Computed values

Formula & Symmetry & Functional & Volume of the unit cell (Z = 2) [Å³] \\
\hline
BiCuOS & P4/nmm & DFT-r2SCAN & 128.4 \\